r2SCAN+rVV10 run on Ba2CdTe3 [Pnma, no. 62] finished: unit cell volume = 900.2 Å³, number of formula units Z = 4
PBEsol run on ZrSi5N8 [Pm, no. 6] finished: unit cell volume (14 atoms) = 160.7 Å³